trigonal Rb2NbF6 in #164 was studied in r2SCAN meta-GGA, where its nearest neighbours (Nb–F) equals 1.99 Å and its nearest neighbours (Rb–F) equals 2.89 Å.

rhombohedral Sb2TeSe2 in #160 was studied in r²SCAN+rVV10, where its energy above hull equals 9 meV/atom, its cohesive energy equals 2.93 eV/atom, its density equals 6.05 g/cm³ and its formation energy with spin-orbit coupling equals -0.224 eV/atom.

tetragonal VBe12 in #139 was studied in r2SCAN meta-GGA, where its formation energy equals -0.1 eV per atom.

Within r2SCAN meta-GGA, monoclinic TiSnF6 in #15 is found to have a formation energy of -3.2 eV per atom.

Within r2SCAN meta-GGA, rock-salt ScSe in Fm-3m is found to have a plasma frequency of 6.03 eV, a rms Fermi velocity of 6.86 ×10⁵ m/s and a resistivity times mean free path of 9.55 ×10⁻¹⁶ Ω m².

Within HSE06 + spin-orbit coupling, holes in Ba3Zr2TiO9 in P-3m1 is found to have a Seebeck coefficient at 900 K (doping 1e+18 per cm³) of 842 μV/K, a Seebeck coefficient at 900 K (doping 1e+19 per cm³) of 644 μV/K, a Seebeck coefficient at 900 K (doping 1e+20 per cm³) of 446 μV/K and a Seebeck coefficient at 900 K (doping 1e+21 per cm³) of 248 μV/K.

Within rev-vdW-DF2, tetragonal SrSbSe2F in #129 is found to have a volume of 24 Å³ per atom.

Within r2SCAN meta-GGA, tetragonal LaY2Pt2 in #127 is found to have a field gradient Vzz (La) of 9.25 ×10²¹ V/m², a field gradient's asymmetry (La) of 0.00, a quadrupole coupling size (La) of 46.1 MHz, a highest NQR line (La) of 9.87 MHz, a field gradient Vzz (Y) of 8.52 ×10²¹ V/m² and a field gradient's asymmetry (Y) of 0.40.

Within r2SCAN meta-GGA, trigonal ordered Na0.5Li0.5TaS2 in #164 is found to have a calculated smallest direct gap of 1.683 eV.

Cmcm Sr2Ta2O7(010) on F-43m InP(100) was studied in r²SCAN+rVV10 with HSE06 band edges, where its valence offset (film less substrate) equals -2.85 eV and its conduction offset (film less substrate) equals 0.13 eV.

rhombohedral Fe2Ni2Al in #166 was studied in r2SCAN meta-GGA, where its volume equals 12 Å³ per atom.

orthorhombic NiCu in #51 was studied in r2SCAN meta-GGA, where its elastic constant (C11) equals 335 GPa, its elastic constant (C12) equals 121 GPa, its elastic constant (C13) equals 114 GPa, its elastic constant (C22) equals 279 GPa, its elastic constant (C23) equals 158 GPa and its elastic constant (C33) equals 287 GPa.

P-type conduction in tetragonal Sr3Y2O6 in #139 was studied in HSE06 + spin-orbit coupling, where its Seebeck coefficient at 600 K (doping 1e+18 per cm³) equals 643 μV/K, its Seebeck coefficient at 600 K (doping 1e+19 per cm³) equals 445 μV/K, its Seebeck coefficient at 600 K (doping 1e+20 per cm³) equals 250 μV/K and its Seebeck coefficient at 600 K (doping 1e+21 per cm³) equals 112 μV/K.

Within r2SCAN meta-GGA, rhombohedral CeHf3N4 in #166 is found to have a shear modulus of 162 GPa and a Young's modulus of 397 GPa.

Within HISS, aluminum incorporated on the magnesium sublattice in trigonal MgLaNi2P2 in #164 (1 out of 4) is found to have a density of states within about 0.4 eV of the Fermi level of 0.281 states/eV per atom.

As measured, Ni0.8Mn0.2 (alloy) has a saturation moment per atom of 0.43 μB (96 K, at elevated temperature, not extrapolated to 0 K, magnetization). Within r²SCAN + spin-orbit coupling, tetragonal MnNi4 in #87 is found to have a spin magnetisation of 1.36 T.

Within r2SCAN meta-GGA, the (101) surface of Ba3TiO5 in I4/mcm (ending in half a plane of O over O and Ba) is found to have a surface energy of 0.7 J/m².

P-type conduction in monoclinic BaTi2O5 in #5 was studied in r²SCAN + spin-orbit coupling, where its highest power factor over relaxation time (300 K) equals 5.9 ×10¹⁰ W/(m K² s), its highest power factor over relaxation time (600 K) equals 8.9 ×10¹⁰ W/(m K² s) and its highest power factor over relaxation time (900 K) equals 13 ×10¹⁰ W/(m K² s).

Within r²SCAN and r²SCAN+rVV10, triclinic GaSe2 in #1 is found to have an electronic permittivity of 8.57, an ionic permittivity of 3.92, a refractive index of 2.93, a birefringence of 0.945, a reflectance below the gap of 0.241 and an electronic polarisability of 12.7 Å³ per formula unit.

Within mBEEF, the (001) surface of LaZrAs in P4/nmm (8.2 Å film) is found to have a density of states within about 0.2 eV of the Fermi level of 1.288 states/eV per atom.

A neutral gallium antisite on the arsenic site (next to 4 Ga) in triclinic Ga3BNAs3 in #1 (32-atom supercell, elemental reference states) was studied in DFT (PBEsol), where its formation energy equals 1.3 eV.

orthorhombic Y3MnB7 in #63 was studied in r2SCAN meta-GGA, where its nearest neighbours (B–B) equals 1.72 Å, its nearest neighbours (Mn–B) equals 2.27 Å and its nearest neighbours (Y–B) equals 2.62 Å.

N on O's site in Ca2Ta2O7 in C2/m (site 2c at 0 0 0.5, in the growth that favours it most) was studied in r²SCAN with HSE06 band edges (remark: further charges may be stable), where its formation energy with Fermi level in mid gap equals 1.51 eV.

Within DFT (PBEsol), Cr2InGaO6 in Pm (on the lattice of Mo2InGaO6) (remark: doubtful: the cells may differ in a second way, such as a distortion that only some of them made, so their differences needn't come from the stated change) is found to have a lowest optical phonon at the zone centre (negative if imaginary) of 78.79 cm⁻¹.

orthorhombic EuMg5Ga2 in #71 was studied in SevenNet-0 (machine-learned potential), where its lowest optical phonon at the zone centre (negative if imaginary) equals 53.41 cm⁻¹.

An antimony monovacancy in half-Heusler NbRuSb (growth conditions giving the lowest defect formation energy) was studied in r²SCAN with HSE06 band edges, where its formation energy with Fermi level at valence band top (charge +1) equals 4.03 eV.

Within r²SCAN+U+rVV10, monoclinic MnGa2I8 in #12 is found to have a volume of 39 Å³ per atom.

PtSbSe in P213 was studied in r2SCAN meta-GGA, where its highest phonon energy equals 24 meV.

The (010) surface plane of monoclinic Ca12Mg6Sb4As2S9 in #12 was studied in r²SCAN+rVV10, where its surface energy equals 0.8 J/m².

Within HSE06 hybrid DFT, sulfur incorporated on the oxygen site in melt-quenched amorphous Al0.25Hf0.125O0.625 (site-averaged) (remark: this method missed its lab check; a learned potential made the glass; only 2 of 6 sites gave a value) is found to have a vertical level above valence band (charge +1 to +2) of -0.26 eV, a vertical level below conduction band (charge +1 to +2) of 6.02 eV, a vertical level above valence band (charge -1 to 0) of 4.26 eV and a vertical level below conduction band (charge -1 to 0) of 1.43 eV.

Within r2SCAN meta-GGA, Ru3Ir2Ni2 in R-3m is found to have a volume of 13 Å³ per atom.

Au5Sn6 in C2/m was studied in r2SCAN meta-GGA, where its mean Bader charge (Au) equals -0.82 e and its mean Bader charge (Sn) equals 0.69 e.